[PBEsol+DMFT] Co-Ni compound CoNi₅ (C2/m, monoclinic): linear specific heat coefficient γ = 140.10 mJ/(mol K²)
[PBEsol+DMFT] niobium monosulfide (NbS) (Cm, monoclinic): linear specific heat coefficient γ = 1.060 mJ/(mol K²)
[PBEsol+DMFT] Mg-Y-Co compound MgY₂Co₂ (Immm, orthorhombic), pressure: 1.5 GPa: linear specific heat coefficient γ = 7.725 mJ/(mol K²)
[PBEsol+DMFT] Pd-Ag-Bi compound Pd₆AgBi (P4/mmm, tetragonal): linear specific heat coefficient γ = 6.384 mJ/(mol K²)